Computed values

cubic Fr2NaLaCl6 (space group Fm-3m, no. 225)
functional: r²SCAN+rVV10 shifted to the HSE06 gap
threshold energy for direct absorption of 10 per micrometer: 6.68 eV
direct absorption coefficient at 589 nm: 0.00 per μm
ideal solar cell efficiency for a 0.5 μm thick absorber with direct absorption only: 0.0 %

orthorhombic La2Rh2Al (space group Cmce, no. 64)
functional: r2SCAN meta-GGA
main component Vzz of the EFG tensor at Al: 3.22 ×10²¹ V/m²
ηQ(Al): 0.81
magnitude of CQ(Al): 11.4 MHz
highest Al NQR frequency: 3.12 MHz

wurtzite AlN (space group P6_3mc, no. 186), Hf-Ti pair (HfAl–TiAl)
functional: HSE06 hybrid DFT
remark: at or just beyond a band edge in HSE06
(-/2-) defect level above the top of the valence band: 5.68 eV
(-/2-) defect level below the bottom of the conduction band: -0.08 eV

triclinic C18H26K2N2O4S4 (space group P-1, no. 2)
functional: r²SCAN+rVV10
magnitude of CQ(N): 4.25 MHz
highest N NQR frequency: 3.20 MHz

tetragonal AuZn (space group I4_1/amd, no. 141)
functional: r2SCAN meta-GGA
occupation n_5d per Au atom: 9.8
centre of gravity of the occupied Au 5d states with respect to the Fermi energy: -5.11 eV
occupation n_3d per Zn atom: 10
centre of gravity of the occupied Zn 3d states with respect to the Fermi energy: -7.82 eV

trigonal YGaTeO6 (space group P-31c, no. 163), at 300 kelvin
functional: r2SCAN meta-GGA
cubic-to-harmonic force ratio in percent at classical thermal displacements: 13
four-phonon percentage of the total scattering rate of heat-carrying phonons: 3
percentage contribution of tunneling to thermal conductivity: 4

tetragonal NbFeNi2 (space group I4/mmm, no. 139)
functional: r2SCAN meta-GGA
bulk modulus B: 200 GPa

hexagonal SrNi3Sn2 (space group P6_3/mmc, no. 194)
functional: r2SCAN meta-GGA
real dielectric function ε1(633 nm): -1.6
imaginary part of the relative permittivity at 633 nm: 10

tetragonal HfIrRhIn (space group I-4m2, no. 119)
functional: r2SCAN meta-GGA
atomic volume: 17 A^3/atom

orthorhombic YSc2Ir (space group Pnma, no. 62)
functional: r2SCAN meta-GGA
avg. Bader vol. (Y): 20.1 Å^3
avg. Bader vol. (Sc): 16.6 Å^3
avg. Bader vol. (Ir): 39.7 Å^3

InAs(110) with a Th(110) overlayer
functional: r²SCAN+rVV10
minimum atom–atom distance between film and substrate: 2.89 Å
potential step due to the interface dipole: -1.38 eV

Sn2Te5 (space group C2/m), (010) surface, 8.6 Å film
functional: HSE06 hybrid DFT
CBM depth below vacuum: 3.9 eV